DFT results

HSEsol predicts that SrIn2H2 (P-3m1) has a lowest optical phonon at the zone centre (negative if imaginary) of 84.40 cm⁻¹.